DFT results

Within r2SCAN, NbPd4Pt4 [I4/mmm] is found to have a real relative permittivity (n² − k²) at 633 nm of -3.5 and an imaginary permittivity ε″ at 633 nm of 34.
Within r2SCAN, UNi4Sn [F-43m, cubic] is found to have a real relative permittivity (n² − k²) at 633 nm of 11 and an imaginary permittivity ε″ at 633 nm of 23.
Sc3RhGa3Sn2 [P-62m] was studied in r2SCAN, where its real relative permittivity (n² − k²) at 633 nm equals 6.8 and its imaginary permittivity ε″ at 633 nm equals 23.
Within r2SCAN, Mg2ZrCu9 [R-3m, rhombohedral] is found to have a real relative permittivity (n² − k²) at 633 nm of -14 and an imaginary permittivity ε″ at 633 nm of 14.
Mn4AlSiC2 [P-6m2, hexagonal] was studied in r2SCAN, where its real relative permittivity (n² − k²) at 633 nm equals 8.6 and its imaginary permittivity ε″ at 633 nm equals 26.
Within r2SCAN, Ca2Rh4Sb3As [P-4m2, tetragonal] is found to have a real relative permittivity (n² − k²) at 633 nm of -3.9 and an imaginary permittivity ε″ at 633 nm of 9.8.
Zr6Co2Ru [Immm] was studied in r2SCAN, where its real relative permittivity (n² − k²) at 633 nm equals 3.0 and its imaginary permittivity ε″ at 633 nm equals 30.
Within r2SCAN, SrY2Sn9 [P4/mmm] is found to have a real relative permittivity (n² − k²) at 633 nm of -24 and an imaginary permittivity ε″ at 633 nm of 22.
Within r2SCAN, Mg2TaPd9 [P4/mmm, tetragonal] is found to have a real relative permittivity (n² − k²) at 633 nm of -1.5 and an imaginary permittivity ε″ at 633 nm of 39.
PdHg [P2_13, cubic] was studied in r2SCAN, where its real relative permittivity (n² − k²) at 633 nm equals -6.4 and its imaginary permittivity ε″ at 633 nm equals 11.
Pd6AuAs [C2/m, monoclinic] was studied in r2SCAN, where its real relative permittivity (n² − k²) at 633 nm equals -8.4 and its imaginary permittivity ε″ at 633 nm equals 18.
La2NiPt3Al4 [P-4m2] was studied in r2SCAN, where its real relative permittivity (n² − k²) at 633 nm equals -4.9 and its imaginary permittivity ε″ at 633 nm equals 15.